{"compound": "GaInZnS4", "space_group": "R3m, no. 160", "method": "r2SCAN+rVV10", "ionisation energy of a free-standing layer [eV]": 5.38, "vacuum potential step across an isolated monolayer [eV]": 2.68, "calculated bandgap difference ΔEg (isolated layer minus bulk crystal) [eV]": -0.32, "net magnetic moment per unit area of a freestanding monolayer [μB per nm²]": 0, "exfoliation energy [meV/Å²]": 36.7}
{"compound": "KRbBr", "space_group": "P3m1, no. 156", "method": "r2SCAN+rVV10", "ionisation energy of a free-standing layer [eV]": 2.82, "vacuum potential step across an isolated monolayer [eV]": 0.09, "calculated bandgap difference ΔEg (isolated layer minus bulk crystal) [eV]": 0.00, "net magnetic moment per unit area of a freestanding monolayer [μB per nm²]": 0, "exfoliation energy [meV/Å²]": 26.1}
{"compound": "NaOs2O2Br6", "space_group": "Immm", "method": "rev-vdW-DF2", "ionisation energy of a free-standing layer [eV]": 6.13, "net magnetic moment per unit area of a freestanding monolayer [μB per nm²]": 0, "calculated bandgap difference ΔEg (isolated layer minus bulk crystal) [eV]": 0.00, "vacuum potential step across an isolated monolayer [eV]": 0.00}
{"compound": "1T-TiSe2", "method": "r2SCAN+D4", "ionisation energy of a free-standing layer [eV]": 5.45, "vacuum potential step across an isolated monolayer [eV]": 0.00, "calculated bandgap difference ΔEg (isolated layer minus bulk crystal) [eV]": 0.00, "net magnetic moment per unit area of a freestanding monolayer [μB per nm²]": 0, "exfoliation energy [meV/Å²]": 17.4}